First-principles data

According to r²SCAN, Nb6Mn5Fe [Immm, No. 71] has a net moment of 0.0 μB per atom.
At the r2SCAN+U+rVV10 level, NaBaCrCl6 [P312, No. 149] shows a net moment of 0.0 μB per atom.
According to GGA-PBEsol, Ti2NbTe4 [C2/m] has a net moment of 0.1 μB per atom.
At the GGA-PBE level, Eu [Im-3m, No. 229] (remark: in its own antiferromagnetic order) shows a net moment of 0.0 μB per atom.